Computed values

| Crystal | Space group | System | Functional | Computed E_gap [eV] |
|---|---|---|---|---|
| triclinic C11H11BF2O3S | P-1, no. 2 | - | DFT-HSE06 | 3.00 |
| rhombohedral Y3AlTe6 | R-3, no. 148 | - | DFT-HSE06 | 1.06 |
| C16H12FNO2S | P-1 | - | r2SCAN+rVV10 | 3.50 |
| HfZrCo2Pt2Zn2 | P-4m2 | - | HISS | 0.00 |
| tetragonal Rb2BaOsO4 | I-4, no. 82 | - | DFT-HSE06 | 1.54 |
| tetragonal SrMnIrSi2 | I-4m2, no. 119 | - | DFT-HSE06 | 0.00 |
| NpAlGa | P6/mmm | 1 + 1 superlattice | HSE12s | 0.00 |
| Ba2STe | R-3m | - | DFT-HSE06 | 2.36 |
| melilite-type Be2Y2SiO7 | - | (100) surface plane, 7.3 Å thick | HISS | 6.18 |
| cubic barium hexafluorostannate (BaSnF6) | Fm-3m, no. 225 | -1.6% (111) biaxial strain | MS0 | 6.63 |
| tetragonal Fr2K2OBrCl | I4mm, no. 107 | - | DFT-r2SCAN | 1.40 |
| rhombohedral Zr3Fe8Al | R3m, no. 160 | - | DFT-r2SCAN | 0.00 |